In3AlPNSb2 (space group Pm)
functional: MACE-MPA-0 (machine-learned potential)
formation energy: -0.10 eV/atom

Ca1 O3 W1 (space group R3̄c, rhombohedral)
functional: PBEsol
formation energy: -2.40 eV/atom

Co6 Hf1 Si6 Ta1 Ti1 (space group Fmm2, orthorhombic)
functional: TM
remark: doubtful: it includes the strain energy of another functional's geometry
formation energy: -0.72 eV/atom

Al3 Mo4 (space group Fmmm, orthorhombic)
functional: vdW-DF2
remark: doubtful: it includes the strain energy of another functional's geometry
formation energy: -0.06 eV/atom

bismuthinite (Bi₂S₃)
functional: r2SCAN
formation energy: -0.43 eV/atom
observed: formation enthalpy = -143.1 kJ/mol (bismuthinite)

Co2 Mo1 Nb2 Ti2 W1 (space group Pma2, orthorhombic), 2:2 superlattice
functional: r2SCAN
formation energy: -0.08 eV/atom

Ir1 Ni1 W2 (space group Pmm2, orthorhombic)
functional: r2SCAN
formation energy: -0.10 eV/atom

Li2PdH3 (space group C2/m)
functional: r2SCAN
formation energy: -0.40 eV/atom

I6 Rb1 Tl2 V1 (space group R3, rhombohedral)
functional: r2SCAN+U+rVV10
formation energy: -0.80 eV/atom

I5 K2 Mn1 (space group I4mm, tetragonal)
functional: r2SCAN+rVV10
formation energy: -1.34 eV/atom

CH₃O₇PrS (space group P4₃, tetragonal)
functional: r2SCAN+rVV10
formation energy: -1.81 eV/atom

Cs2 I4 K1 Rb1 (space group Cmmm, orthorhombic)
functional: PBEsol
formation energy: -1.66 eV/atom

MgHfIrIn (space group F-43m)
functional: TM
formation energy: -0.47 eV/atom

Ga2 La1 Zn3 (space group C2/m, monoclinic)
functional: r2SCAN
formation energy: -0.44 eV/atom

C₂₀H₂₂N₂O (space group P1, triclinic)
functional: r2SCAN+rVV10
formation energy: -0.10 eV/atom

Al2 Be1 Ga1 Ge1 N5 (space group Cmc2₁, orthorhombic)
functional: r2SCAN
formation energy: -1.06 eV/atom

Ru1 Sc1 Zr1 (space group Ima2, orthorhombic)
functional: r2SCAN
formation energy: -0.40 eV/atom

B12 H12 I1 K3 (space group R3̄m, rhombohedral)
functional: r2SCAN
formation energy: -0.50 eV/atom

Al1 Ga1 Hf2 Ni4 (space group P3̄m1, trigonal)
functional: r2SCAN
formation energy: -0.63 eV/atom

Al4 Mo1 (space group I4/m, tetragonal)
functional: MACE-MPA-0 (machine-learned potential)
formation energy: -0.27 eV/atom

Ag1 P2 S6 Sc1 (space group P3̄1c, trigonal)
functional: HSE06+D3
formation energy: -0.79 eV/atom

Pd5Si3 (space group Pbam)
functional: r2SCAN
formation energy: -0.50 eV/atom

Br4 Cl1 Cs5 (space group I4/mmm, tetragonal)
functional: r2SCAN+rVV10
formation energy: -2.07 eV/atom

Bi1 Ga2 Se4 (space group P4/nnc, tetragonal)
functional: r2SCAN
formation energy: -0.64 eV/atom

Ba3P3O10Cl (space group Pca21)
functional: LDA
formation energy: -3.03 eV/atom

Al3 Mo1 O12 W2 (space group C2/m, monoclinic)
functional: rMS-RPBEl
remark: doubtful: it includes the strain energy of another functional's geometry
formation energy: -2.22 eV/atom

Al1 Ca6 Sb2 (space group P6̄2m, hexagonal)
functional: r2SCAN+rVV10
formation energy: -0.75 eV/atom

Ca1 Nb4 O8 (space group Cm, monoclinic)
functional: r2SCAN
formation energy: -2.88 eV/atom

Hf1 Se4 (space group P4/mcc, tetragonal)
functional: r2SCAN
formation energy: -0.86 eV/atom

Eu1 Si1 Zn1 (space group P6₃/mmc, hexagonal)
functional: HSE06
formation energy: -0.49 eV/atom

Be1 Ge1 P2 (space group I4̄2d, tetragonal)
functional: r2SCAN+rVV10
formation energy: -0.34 eV/atom

Cu1 Li7 N4 Sr2 (space group Imm2, orthorhombic)
functional: r2SCAN
formation energy: -0.51 eV/atom